## Ca-Pt-Au compound Ca3Pt2Au (P4/mmm)
r2SCAN meta-GGA results
formation enthalpy: -0.91 eV atom⁻¹

## La4N2Se3 (C2/c)
r2SCAN meta-GGA results
formation enthalpy: -2.14 eV atom⁻¹

## LaCu3Se3 (lanthanum copper selenide) (R-3)
HSE06 hybrid DFT results
calculated VBM–CBM gap: 1.81 eV

## cubic antiperovskite Na3OCl
r2SCAN meta-GGA results
total magnetic moment per atom: 0.00 μB/atom